| compound | symmetry | method | result |
|---|---|---|---|
| TaSiC2 | P3m1 | DFT-PBEsol | cell volume V 48.77 Å³; number of atoms in the cell 4 |
| strontium copper lead selenide SrCu2PbSe4 | Ama2 | DFT-PBE | volume of the conventional unit cell 833.3 Å³; number of atoms in the cell 32 |